Computed values

[r2SCAN+rVV10] silver tetraiodozincate (Ag2ZnI4) (space group Fd-3m), element: Ag: vdW-corrected r2SCAN ω_min over optical modes at Γ and cell-doubling modes = 16 cm⁻¹